Calculated properties

K2AgMgBr5 (Cmc21, no. 36)
functional: r2SCAN+rVV10
volume of the conventional unit cell (36 atoms): 1045 Å³

CsBi2F7 (Cmmm, no. 65)
functional: optB88-vdW
volume of the conventional unit cell (Z = 2): 404.0 Å³

4H-Ge (P63/mmc, no. 194)
functional: r2SCAN
volume of the conventional unit cell (8 atoms): 182.5 Å³
volume per atom: 22.81 Å³

Li4Ni5O12 (C2/c, no. 15)
functional: r2SCAN+U
volume of the conventional unit cell: 756.8 Å³
number of formula units Z: 4

MgCd4ZnSe5S (Pm)
functional: MACE-MPA-0 (machine-learned potential)
volume of the conventional unit cell (Z = 1): 334.5 Å³
volume per atom: 27.87 Å³

YZrInAl (P4mm, no. 99)
functional: MS-B86bl
volume of the conventional unit cell (Z = 1): 91.64 Å³

YZrF6 (Fm-3m, no. 225)
functional: r2SCAN+rVV10
volume of the conventional unit cell: 624.4 Å³
number of atoms in the cell: 32

Na5Bi6Te12 (P2/m, no. 10)
functional: r2SCAN+rVV10
volume of the conventional unit cell (Z = 2): 1509 Å³

Tl3W2O8 (R-3m, no. 166)
functional: r2SCAN
volume of the conventional unit cell (hexagonal axes): 685.6 Å³
number of formula units Z: 3

Pd4Sb (P-1, no. 2)
functional: r2SCAN
volume of the conventional unit cell (Z = 2): 161.3 Å³
volume per atom: 16.13 Å³

LiTaRuSi (F-43m, no. 216)
functional: r2SCAN
volume of the conventional unit cell (Z = 4): 217.6 Å³

C17H14Cl2O4 (P-1, no. 2)
functional: r2SCAN+rVV10
volume of the conventional unit cell (Z = 2): 762.2 Å³

MgTl2SnS4 (I-42m)
functional: PET-OMAD-S (machine-learned potential)
volume of the conventional unit cell: 388.9 Å³
number of atoms in the cell: 16

CsPbGaCl6 (P312, no. 149)
functional: r2SCAN+SOC
volume of the conventional unit cell (9 atoms): 318.0 Å³

Pt2GeSi (P4mm, no. 99)
functional: PBEsol
volume of the conventional unit cell: 60.28 Å³
number of atoms in the cell: 4

MgZn2O3 (I4/mmm, no. 139)
functional: PBEsol
volume of the conventional unit cell: 115.6 Å³
number of atoms in the cell: 12
volume per atom: 9.630 Å³

Ag2CdSnSTe3 (P1, no. 1)
functional: PET-OMat-S (machine-learned potential)
volume of the conventional unit cell: 257.8 Å³
number of atoms in the cell: 8

Fr2(O2)F6 (P1)
functional: r2SCAN
volume of the conventional unit cell (Z = 1): 212.4 Å³

Tl5Te2Br (I4/mcm, no. 140)
functional: PBEsol
volume of the conventional unit cell (32 atoms): 1016 Å³

K2Ta3I9 (C2/m, no. 12)
functional: rev-vdW-DF2
volume of the conventional unit cell: 2006 Å³
number of formula units Z: 4

UPt3 (P63/mmc)
functional: LDA
volume of the conventional unit cell (8 atoms): 135.5 Å³

TaB (Cmcm)
functional: PET-OMat-S (machine-learned potential)
volume of the conventional unit cell: 90.84 Å³
number of formula units Z: 4

Mg4Pd7As6 (Im-3m)
functional: PBE
volume of the conventional unit cell (34 atoms): 584.1 Å³

FeCo2Ni (F-43m, no. 216)
functional: r2SCAN
volume of the conventional unit cell (16 atoms): 178.7 Å³